First-principles data

[r²SCAN] Mg5In (space group P-62m): principal EFG component V_zz at the In site = -0.74 ×10²¹ V/m², asymmetry parameter η of the In EFG tensor = 0.00, unsigned quadrupole coupling constant (QCC) of In = 13.7 MHz, highest pure quadrupole resonance frequency of indium = 2.29 MHz
[r²SCAN] CaAg2Al2 (space group I4/mmm): imaginary part of the dielectric constant due to interband transitions at 3 eV = 7.5, imaginary part of the dielectric constant due to interband transitions at 5 eV = 3.9
[PBEsol] BaFeSO (space group P21/m) (remark: doubtful: it relaxed to a cell whose proportions differ from the given one's by over 8%): net magnetization = 0.00 Bohr magnetons per atom
[r²SCAN] Rh3Sb2Te2 (space group P21/c): E_f = -0.42 eV atom⁻¹
[r²SCAN] (001)-oriented Nb2Al surface (space group P42/mnm), terminated by half a layer of Nb over Nb6Al5: E_vac − E_F = 3.99 eV
[r2SCAN+rVV10] AcI2Br (space group Cmcm): exfoliation energy normalised by in-plane area = 12.4 meV/Å^2, E_exf = 71 meV per atom, ionization potential of the 2D sheet = 6.69 eV, monolayer electron affinity χ = 3.12 eV
[r2SCAN with spin–orbit coupling] FeCo2Ni5 (space group Pbam): spin part of the magnetisation = 1.36 T
[r²SCAN] ordered Ga0.5Al0.5N (space group Pmc21): principal EFG component V_zz at the Ga site = 1.03 ×10²¹ V/m², asymmetry parameter η of the Ga EFG tensor = 0.77, unsigned quadrupole coupling constant (QCC) of Ga = 4.28 MHz, highest pure quadrupole resonance frequency of gallium = 2.34 MHz, principal EFG component V_zz at the Al site = 0.33 ×10²¹ V/m², asymmetry parameter η of the Al EFG tensor = 0.65
[HSE06] (010)-oriented CaBi2F12 surface (space group P-1), terminated by 2 F over Bi, 4 F and Ca, from the bulk band edges: surface electron affinity (EA) = 7.77 eV
[HSE06] B4C (space group Cm): polycrystalline shear modulus G = 214 GPa, polycrystalline elastic modulus E = 501 GPa, isotropic Poisson's ratio = 0.169; vs experiment: B4C (R-3m): shear modulus = 188 GPa (ceramic, hot-pressed, 99.6% dense, resonance frequency), Young's modulus = 440 GPa (ceramic, sintered), Poisson's ratio = 0.17 (298 K)
[r²SCAN] La7Rh3 (space group P63mc): energy of the highest-frequency phonon mode = 17 meV
[TASK] Pb3Bi(PO4)3 (space group Cc), on the r2SCAN structure: calculated band gap = 5.42 eV